Calculated properties

trigonal Bi2Li3Pr (P-3m1) by r2SCAN meta-GGA -> bismuth electric field gradient (V_zz) 2.73 ×10²¹ V/m², η of the EFG at Bi 0.00, unsigned quadrupole coupling constant (QCC) of Bi 27.8 MHz, highest-frequency Bi NQR line 4.64 MHz
La2Rh4PtB4 (Fmmm) by r2SCAN meta-GGA -> lanthanum electric field gradient (V_zz) -21.6 ×10²¹ V/m², η of the EFG at La 0.84, unsigned quadrupole coupling constant (QCC) of La 108 MHz, highest-frequency La NQR line 21.3 MHz, boron electric field gradient (V_zz) 0.48 ×10²¹ V/m²
RhBr3 (C2/m) by r²SCAN+rVV10 -> rhodium electric field gradient (V_zz) 1.15 ×10²¹ V/m², η of the EFG at Rh 0.00
monoclinic AuCuS2Se2 (P21/m) by r2SCAN meta-GGA -> copper electric field gradient (V_zz) -2.76 ×10²¹ V/m², η of the EFG at Cu 0.39, unsigned quadrupole coupling constant (QCC) of Cu 14.7 MHz, highest-frequency Cu NQR line 7.54 MHz, selenium electric field gradient (V_zz) 45.6 ×10²¹ V/m², η of the EFG at Se 0.82
triclinic C6H15ClN2S (P-1) by r²SCAN+rVV10 -> sulfur electric field gradient (V_zz) -18.4 ×10²¹ V/m², η of the EFG at S 0.98, unsigned quadrupole coupling constant (QCC) of S 30.9 MHz, highest-frequency S NQR line 17.8 MHz, chlorine electric field gradient (V_zz) 2.58 ×10²¹ V/m², η of the EFG at Cl 0.86
triclinic CoGd7I12 (P1) by r²SCAN+rVV10 -> cobalt electric field gradient (V_zz) 8.54 ×10²¹ V/m², η of the EFG at Co 0.48, unsigned quadrupole coupling constant (QCC) of Co 86.7 MHz, highest-frequency Co NQR line 18.1 MHz
rhombohedral Ag2BaMg (R-3m) by r2SCAN meta-GGA -> barium electric field gradient (V_zz) -7.16 ×10²¹ V/m², η of the EFG at Ba 0.00, unsigned quadrupole coupling constant (QCC) of Ba 40.9 MHz, highest-frequency Ba NQR line 20.4 MHz, magnesium electric field gradient (V_zz) 2.42 ×10²¹ V/m², η of the EFG at Mg 0.00
rhombohedral B2GeNi2O6 (R-3) by r²SCAN+U+rVV10 -> oxygen electric field gradient (V_zz) -6.12 ×10²¹ V/m², η of the EFG at O 0.87, unsigned quadrupole coupling constant (QCC) of O 3.79 MHz, highest-frequency O NQR line 1.02 MHz
UPdSb (P63/mmc) by r2SCAN meta-GGA -> palladium electric field gradient (V_zz) 7.46 ×10²¹ V/m², η of the EFG at Pd 0.11, unsigned quadrupole coupling constant (QCC) of Pd 119 MHz, highest-frequency Pd NQR line 35.6 MHz, antimony electric field gradient (V_zz) -9.39 ×10²¹ V/m², η of the EFG at Sb 0.06
orthorhombic BaF5Ni (P212121) by r²SCAN+U -> barium electric field gradient (V_zz) -3.55 ×10²¹ V/m², η of the EFG at Ba 0.51, unsigned quadrupole coupling constant (QCC) of Ba 20.3 MHz, highest-frequency Ba NQR line 10.6 MHz, nickel electric field gradient (V_zz) -9.83 ×10²¹ V/m², η of the EFG at Ni 0.09
tetragonal Al5Ga2La2 (P4/mmm) by r2SCAN meta-GGA -> gallium electric field gradient (V_zz) 0.01 ×10²¹ V/m²
orthorhombic La2O5Ti (Pnma) by r2SCAN meta-GGA -> titanium electric field gradient (V_zz) -5.62 ×10²¹ V/m², η of the EFG at Ti 0.18, unsigned quadrupole coupling constant (QCC) of Ti 33.6 MHz, highest-frequency Ti NQR line 7.17 MHz